{"compound": "sodium chromium niobium selenide (Na2Cr3NbSe8)", "space_group": "P2/m", "method": "DFT-r2SCAN", "volume of the unit cell (Z = 1) [Å³]": 327.7}
{"compound": "potassium scandium tin chloride (KScSn2Cl8)", "space_group": "P-1", "method": "r²SCAN+rVV10", "volume of the unit cell [Å³]": 322.7, "number of formula units Z": 1, "volume per atom [Å³]": 26.89}
{"compound": "lithium zinc gallium sulfide (LiZn2GaS4)", "space_group": "I-42m", "method": "DFT-HSE06", "volume of the unit cell [Å³]": 318.5, "number of atoms in the cell": 16, "volume per atom [Å³]": 19.91}
{"compound": "Ni4GeSi3", "space_group": "Pm", "method": "DFT-PBE", "volume of the unit cell [Å³]": 100.8, "number of formula units Z": 1}
{"compound": "potassium sodium sulfide (K2NaS3)", "space_group": "Amm2", "method": "r²SCAN+rVV10", "volume of the unit cell (Z = 4) [Å³]": 652.1}
{"compound": "ZnIn5Ga4", "space_group": "C2/m", "method": "r²SCAN+D3(BJ)-ATM", "volume of the unit cell (20 atoms) [Å³]": 436.2}
{"compound": "ThH2S", "space_group": "Pmmn", "method": "DFT-r2SCAN", "volume of the unit cell (8 atoms) [Å³]": 114.6}
{"compound": "Co4InP10", "space_group": "R3m", "method": "DFT-PBE", "volume of the unit cell (hexagonal axes, 45 atoms) [Å³]": 733.0, "volume per atom [Å³]": 16.29}
{"compound": "Sr3CoC3P2N", "space_group": "Pm", "method": "DFT-HSE06", "volume of the unit cell (Z = 2) [Å³]": 419.7}
{"compound": "Co-Cu-Al compound Co2CuAl", "space_group": "P4/mmm", "method": "DFT-PBEsol", "volume of the unit cell (4 atoms) [Å³]": 44.60, "volume per atom [Å³]": 11.15}
{"compound": "cadmium nickel silicide (CdNi2Si)", "space_group": "P6_3/mmc", "method": "DFT-PBEsol", "volume of the unit cell [Å³]": 109.1, "number of formula units Z": 2, "volume per atom [Å³]": 13.63}
{"compound": "KLiWO4 (lithium potassium tungstate)", "space_group": "P6_3", "method": "DFT-r2SCAN", "volume of the unit cell (14 atoms) [Å³]": 244.6}
{"compound": "In4P3As", "space_group": "P3m1", "method": "r²SCAN+SOC", "volume of the unit cell (8 atoms) [Å³]": 211.1}
{"compound": "1T-TiSeS", "method": "optB86b-vdW", "volume of the unit cell (3 atoms) [Å³]": 60.66}
{"compound": "La3AlO6", "space_group": "R-3", "method": "DFT-r2SCAN", "volume of the unit cell (hexagonal axes) [Å³]": 919.2, "number of formula units Z": 6}
{"compound": "In4P2NSb", "space_group": "R3m", "method": "MACE-MPA-0 (machine-learned potential)", "volume of the unit cell (hexagonal axes) [Å³]": 618.2, "number of atoms in the cell": 24}
{"compound": "Bi2GeTe4", "space_group": "R-3m", "method": "r²SCAN+rVV10", "volume of the unit cell (hexagonal axes, Z = 3) [Å³]": 682.3, "volume per atom [Å³]": 32.49}
{"compound": "Ti3S4F", "space_group": "P6_3/mmc", "method": "r²SCAN+rVV10", "volume of the unit cell (Z = 2) [Å³]": 287.4}
{"compound": "cesium sodium iron hydride (Cs2NaFeH6)", "space_group": "P-3m1", "method": "PET-OMat-S (machine-learned potential)", "volume of the unit cell (10 atoms) [Å³]": 192.2, "volume per atom [Å³]": 19.22}
{"compound": "LaZn2", "space_group": "Imma", "method": "DFT-PBEsol", "volume of the unit cell (12 atoms) [Å³]": 253.7}
{"compound": "Li2Ta2Se3S", "space_group": "P3m1", "method": "DFT-PBEsol", "volume of the unit cell [Å³]": 136.5, "number of formula units Z": 1, "volume per atom [Å³]": 17.06}
{"compound": "K2Pd3Te4", "space_group": "Fddd", "method": "DFT-r2SCAN", "volume of the unit cell (Z = 8) [Å³]": 2190}
{"compound": "Ta-V-Pd compound Ta6V2Pd", "space_group": "Immm", "method": "DFT-PBEsol", "volume of the unit cell [Å³]": 293.6, "number of formula units Z": 2}
{"compound": "Mo2BGe", "space_group": "P63/mmc", "method": "DFT-r2SCAN", "volume of the unit cell [Å³]": 108.3, "number of atoms in the cell": 8}